First-principles data

Crystal, Symmetry, Case, Functional, Result, experiment
Li2Mg2In, No. 166, -, DFT (r2SCAN), fraction of incident solar radiation absorbed by a flat surface 28 %; localised surface plasmon Q factor (−ε_1/ε_2) for 250 nm light 2.68; reflectance (250 nm) 77 %; visible light transmission (VLT) at 10 nm film thickness 16 %, -
NaCuFeF6, No. 7, -, r2SCAN+U, net magnetization 0.44 μB/atom, -
CaAl, Pm-3m, -, DFT (r2SCAN), ΔH_f -0.20 eV/atom, -
stannite Cu2HgGeS4, -, -, r2SCAN+rVV10, net magnetization 0.00 μB/atom, -
Ra2AuSb, Fm-3m, -, DFT (r2SCAN), mass per unit volume 8.39 g/cm³; energy relative to the most stable decomposition products 6 meV per atom; crystal binding energy relative to isolated atoms 3.23 eV/atom, -
MgTiN2, No. 166, -, DFT (r2SCAN), mass per unit volume 4.26 g/cm³; energy relative to the most stable decomposition products -119 meV per atom; crystal binding energy relative to isolated atoms 5.56 eV/atom, -
Li2WO4, No. 148, -, hybrid DFT (HSE06), ΔH_f -2.29 eV/atom, "formation enthalpy = -1604 kJ/mol, or -2.375 eV/atom (trigonal)"
LaIr4B4, No. 86, -, DFT (r2SCAN), mass per unit volume 13.39 g/cm³; crystal binding energy relative to isolated atoms 6.99 eV/atom; electronic DOS g(E_F) 0.25 per eV per atom, -
Na3YCl6, No. 148, -, "r2SCAN, of the electrons alone, at long wavelengths", birefringence 0.045; index of refraction 1.593, -
NaMg3SbO6, No. 167, element: Sb, "a learned potential, harmonic, on a structure that the potential relaxed and DFT didn't", "lowest zone-center optical phonon frequency (MLIP, imaginary shown as negative) -90 cm⁻¹; ML-potential frequency of the top Gamma-point phonon excluding the LO shift 778 cm⁻¹; lowest cell-doubling zone-boundary phonon frequency (MLIP, imaginary modes shown as negative) -36 cm⁻¹; imaginary soft-mode frequency from an ML potential (most negative value, 0 if none) -90 cm⁻¹; highest phonon wavenumber calculated with a machine-learning force field 794 cm⁻¹", -
Mn4Pd, No. 139, -, DFT (r2SCAN), ΔH_f -0.21 eV/atom, -
CdThBr6, P-31c, -, DD-r2SCANH with spin-orbit coupling, "bandgap difference (lowest direct − fundamental, DD-r2SCANH) 0.05 eV", -